According to r2SCAN, orthorhombic HfPd2 (space group Cmcm) has a bandgap calculated with spin–orbit coupling (SOC) of 0.00 eV.
At the r2SCAN level, monoclinic Na2PaIrO6 (space group C2/m) shows a bandgap calculated with spin–orbit coupling (SOC) of 0.00 eV.
According to r2SCAN, tetragonal Pd12Pt3Zn (space group P4/mmm) has a bandgap calculated with spin–orbit coupling (SOC) of 0.00 eV.
According to HSE06, a disordered solid solution of MoSe1.485Te0.515 (space group R3m) has a bandgap calculated with spin–orbit coupling (SOC) of 1.37 eV, a theoretical Eg^dir of 1.76 eV and a theoretical bowing parameter b of the energy gap of -0.09 eV.
At the r²SCAN+rVV10 level, Ba2In2Sb2P (space group P-1) shows a bandgap calculated with spin–orbit coupling (SOC) of 0.00 eV.
According to HSE06, a disordered solid solution of BeS0.369Se0.631 (space group F-43m) has a bandgap calculated with spin–orbit coupling (SOC) of 3.49 eV and a theoretical bowing parameter b of the energy gap of 0.48 eV.
At the r2SCAN level, Ca4Pt2Au (space group R-3m) shows a bandgap calculated with spin–orbit coupling (SOC) of 0.00 eV.
At the r2SCAN level, Mg8PtBi2 (space group C2/m) shows a bandgap calculated with spin–orbit coupling (SOC) of 0.00 eV.
At the HSE06 level, a disordered solid solution of Cu2Cd0.9Zn0.1GeTe4 (space group I-42m) shows a bandgap calculated with spin–orbit coupling (SOC) of 0.50 eV, a theoretical Eg^dir of 0.71 eV and a theoretical bowing parameter b of the energy gap of 0.10 eV.
At the r2SCAN level, tetragonal Y2MnAuC (space group P4/mmm) shows a bandgap calculated with spin–orbit coupling (SOC) of 0.00 eV.
According to r²SCAN+rVV10, Li2Cu2NpTe4 (space group C2/m) has a bandgap calculated with spin–orbit coupling (SOC) of 0.00 eV.
At the r2SCAN level, orthorhombic Sc4Al3Sn (space group Pmm2) shows a bandgap calculated with spin–orbit coupling (SOC) of 0.00 eV.
At the dielectric-dependent hybrid r²SCAN level, cubic SrF2 (strontium fluoride) (space group Fm-3m) shows a theoretical band gap Eg with spin–orbit coupling (SOC) of 12.4 eV.
According to r2SCAN, Co5Ir (space group Cmmm) has a bandgap calculated with spin–orbit coupling (SOC) of 0.00 eV.
At the r2SCAN level, cubic Hf3Si (space group Pm-3m) shows a bandgap calculated with spin–orbit coupling (SOC) of 0.00 eV.
At the r2SCAN level, tetragonal TaZn2In (space group P4/mmm) shows a bandgap calculated with spin–orbit coupling (SOC) of 0.00 eV.